First-principles data

formula & symmetry & system & method & lowest optical phonon frequency at Γ (imaginary shown as negative) [cm-1] \\
\hline
RhCu2In & No. 123 & +2.4% uniaxial strain along [001] & GGA-PBEsol & 117.2 \\